RbAu(SO4)2 (P-1), holes / r²SCAN + SOC / absolute Seebeck coefficient S(T = 900 K) at doping level N = 1e+18 cm⁻³: 775 uV/K / absolute Seebeck coefficient S(T = 900 K) at doping level N = 1e+19 cm⁻³: 577 uV/K / absolute Seebeck coefficient S(T = 900 K) at doping level N = 1e+20 cm⁻³: 378 uV/K / absolute Seebeck coefficient S(T = 900 K) at doping level N = 1e+21 cm⁻³: 179 uV/K
triclinic MoLuO4Br (P-1, triclinic), +1.6% axial strain along [001] at fixed cross-section / PET-OMAD-S (machine-learned potential) / lowest q = 0 optical phonon frequency ν_opt (minus sign if imaginary): 49.32 cm⁻¹